First-principles data

We ran MACE-MPA-0 (machine-learned potential) on BaGe2 in P-3m1 (on the lattice of BaSi2) and found that its frequency of the lowest Γ-point optical mode (negative values denote imaginary frequencies) is 115.3 cm-1.

We ran PET-MAD-S 1.6 (machine-learned potential) on trigonal Cs3RbK2Bi2 in P3m1, #156 and found that its frequency of the lowest Γ-point optical mode (negative values denote imaginary frequencies) is 27.23 cm-1.

We ran rVV10 on rhombohedral SnGe3O6 in R3, #146 and found that its frequency of the lowest Γ-point optical mode (negative values denote imaginary frequencies) is 123.2 cm-1.

When tetragonal lithium orthoniobate in I4/mmm, #139 is calculated with DFT-r2SCAN, the frequency of the lowest Γ-point optical mode (negative values denote imaginary frequencies) is -149.5 cm-1, the mean clamped-ion dielectric constant is 4.510 and the mean long-wavelength refractive index is 2.124.